Simulation summary

[r2SCAN+rVV10] P-6m2 WN(10-12) on Amm2 BaTiO3(100) (remark: this method failed a lab check: work of separation): separation work = 2.97 J m⁻²
[DFT-r2SCAN] Nd3WO6(BO3) (space group P63): clamped-ion dielectric permittivity ε(∞) = 4.15, lattice contribution to the static dielectric constant = 10.4, index of refraction (n) = 2.04, birefringence magnitude = 0.019, electronic zero-frequency reflectivity R(0) = 0.117, high-frequency polarizability α_∞ = 22.2 Å³ per formula unit